## Nb2Fe5GeB2 in P4/mbm
r²SCAN results
nearest neighbours (Fe–B): 2.09 Å
nearest neighbours (Fe–Ge): 2.47 Å
nearest neighbours (Nb–B): 2.48 Å

## Ba4Pt2Cl in R-3m
r²SCAN+rVV10 results
nearest neighbours (Ba–Pt): 3.11 Å
nearest neighbours (Ba–Cl): 3.36 Å

## CuSbS in Pmn21
r²SCAN results
nearest neighbours (Cu–S): 2.41 Å
nearest neighbours (Sb–S): 2.48 Å

## TlPuF4 in P4/mmm
r²SCAN+U results
nearest neighbours (Pu–F): 2.40 Å
nearest neighbours (Tl–F): 2.83 Å